Calculated properties

Formula & Space group & Case & Method & Result \\
\hline
titanium tin carbide (Ti$_6$Sn$_2$C) & Fm-3m & face: (1 0 0) & r2SCAN & surface energy weighted by Wulff facet area fractions 1.73 J/m2; equilibrium morphology flatness 1; degree of elongation of the equilibrium particle shape 1; sphericity of the equilibrium crystal shape 0.93; formation energy at a particle size of 5 nm -0.290 eV atom⁻¹; relative area of the {100} form in the equilibrium morphology 33 % \\
ruthenium niobium oxide (RuNbO$_4$) & Cmmm & - & r2SCAN & surface energy weighted by Wulff facet area fractions 1.11 J/m2; equilibrium morphology flatness 1.374; degree of elongation of the equilibrium particle shape 1; sphericity of the equilibrium crystal shape 0.91; formation energy at a particle size of 5 nm -1.932 eV atom⁻¹ \\